Computed values

Compound  Space group  Functional  Result
orthorhombic ZnSnN2  Pna21  r2SCAN+rVV10  shear modulus 69 GPa; Young's modulus 181 GPa
BaGa2Al2  P4/nmm  DFT (r2SCAN)  shear modulus 38.0 GPa; Young's modulus 92.8 GPa; Poisson ratio 0.22; density 4.84 g/cm³; hydrostatic bulk modulus 55.4 GPa; universal anisotropy index 0.07
ordered Cd₀.₇₅Zn₀.₂₅Se  P4̄3m  r2SCAN+rVV10  shear modulus 17 GPa; Young's modulus 46.8 GPa
BeBP₃  I4₁md  DFT (r2SCAN)  shear modulus 103 GPa; Young's modulus 241 GPa
LaAg₂Au₄  I4/mmm  DFT (r2SCAN)  shear modulus 25.4 GPa; Young's modulus 70.6 GPa; Poisson ratio 0.39; density 13.4 g/cm³; hydrostatic bulk modulus 107 GPa; universal anisotropy index 0.72
Al₂Si₂O₇  P2₁/c  DFT (r2SCAN)  shear modulus 121 GPa; Young's modulus 299 GPa
Co₂CrSi  Fm3̄m  DFT (r2SCAN)  shear modulus 114 GPa; Young's modulus 296 GPa; Poisson ratio 0.30; density 7.53 g/cm³; hydrostatic bulk modulus 245 GPa; universal anisotropy index 1.5
ZnBe2Se3  Imm2  r2SCAN+rVV10  shear modulus 46 GPa; Young's modulus 114 GPa
ScMg₂SnC  P4/mmm  DFT (r2SCAN)  shear modulus 58.0 GPa; Young's modulus 142 GPa; Poisson ratio 0.22; density 4.19 g/cm³; hydrostatic bulk modulus 84.6 GPa; universal anisotropy index 0.04
MoRu4Al3  P4/mmm  DFT (r2SCAN)  shear modulus 125 GPa; Young's modulus 320 GPa; Poisson ratio 0.28; density 8.84 g/cm³; hydrostatic bulk modulus 245 GPa; universal anisotropy index 0.03
HfTiTaNbCN3  Pmmm  DFT (r2SCAN)  shear modulus 186 GPa; Young's modulus 464 GPa
ScHf3Ni4  Pm  DFT (r2SCAN)  shear modulus 40.7 GPa; Young's modulus 112 GPa; Poisson ratio 0.37; density 10.5 g/cm³; hydrostatic bulk modulus 144 GPa; universal anisotropy index 0.83